First-principles data

Q: What does r²SCAN give for CoYLa3 in C2/m, no. 12?
A: The volume of the unit cell (20 atoms) is 637.2 Å³.

Task: estimate the PBEsol result for GdRbS2 in R-3m, no. 166.
Answer: volume of the unit cell (hexagonal axes) 324.2 Å³, number of formula units Z 3 and volume per atom 27.02 Å³